DFT results

Task: estimate the HSE06 with spin–orbit coupling result for a Ge/Ge₀.₈₇₅Sn₀.₁₂₅ heterostructure on a (001) Ge substrate.
Answer: theoretical band gap E_g of Ge 0.716 eV

Task: estimate the r²SCAN+rVV10 result for monoclinic Rb₃Tl₂I₅ [#12].
Answer: conduction-band effective mass 0.70 m_0

Task: estimate the DFT-r2SCAN result for tetragonal IrAuZn₂ [#123].
Answer: ε_1 at 633 nm -11 and imaginary part of the dielectric constant at a wavelength of 633 nm 21

Q: What does DFT-r2SCAN give for monoclinic IrSnTe [#14] ((001) in-plane biaxial strain of -1.5%)?
A: The min. optical phonon freq. at Γ (imag. as negative) is 70.93 cm⁻¹.

Q: What does HSE06 with spin–orbit coupling give for n-type conduction in monoclinic gallium(III) sulfide [#9]?
A: The thermoelectric power (TEP) at 900 K with doping of 1e+18 per cubic centimetre is -490 μV/K, the thermoelectric power (TEP) at 900 K with doping of 1e+19 per cubic centimetre is -297 μV/K and the thermoelectric power (TEP) at 900 K with doping of 1e+20 per cubic centimetre is -142 μV/K.

Q: What does derived from AMSET without the carriers' screening of phonons (r²SCAN's bands fitted to HSE06's, with spin-orbit coupling), and from the phonons' Boltzmann equation (r²SCAN+rVV10) give for monoclinic HgCd₂S₃ [#9]?
A: The peak n-type ZT at 600 K with the lattice thermal conductivity scaled from 300 K is 0.372.

Q: What does r²SCAN+rVV10 give for tetragonal AgHg₂AlTe₄ [#121] (calculated at 300 K)?
A: The phonon thermal conductivity (κ_ph) is 0.55 W/(m·K), the phonon thermal conductivity of the isotopically pure crystal is 0.55 W/(m·K), the κ_ph with boundary scattering for 100 nm grains is 0.42 W/(m·K), the lattice thermal diffusivity is 0.44 mm²/s, the C_V is 1.23 MJ/(m³ K) and the anharmonic phonon linewidth as a percentage of phonon frequency (weighted by heat capacity) is 7.5.

Q: What does DFT-PBEsol give for Ag2Ga2STe3 [C2] (at 1.5 GPa)?
A: The min. optical phonon freq. at Γ (imag. as negative) is 21.37 cm⁻¹.

Q: What does AMSET without the carriers' screening of phonons (r²SCAN's bands fitted to HSE06's, with spin-orbit coupling) give for ThOTe [P4/nmm] (temperature: 600, bands: hse06, carriers: holes, doping: 19)?
A: The thermoelectric power from AMSET for 10¹⁹ holes/cm³ at 600 K is 233 μV/K, the maximum p-type power factor at 600 K from AMSET is 3.7 μW/(cm K²), the (S²σ)_max for hole doping along the highest-PF axis (AMSET, T = 600 K) is 4.8 μW/(cm K²), the p-type power factor anisotropy at 600 K (AMSET, best-axis peak over worst-axis value at the same doping) is 2.8 and the p-type zT_max at 600 K for an assumed κ_lat is 0.19.

Task: estimate the DFT-r2SCAN result for KCu6Se2 [P4/mmm].
Answer: bulk modulus 52 GPa

Q: What does DFT-r2SCAN give for tetragonal Sc₂PtCu₂AuAl₂ [#115]?
A: The formation energy is -0.7 eV per atom.

Task: estimate the DFT-r2SCAN result for tetragonal TiNi₂Zn [#123].
Answer: spectral position of the reflectivity minimum 440 nm and reflectivity at the dip 47 %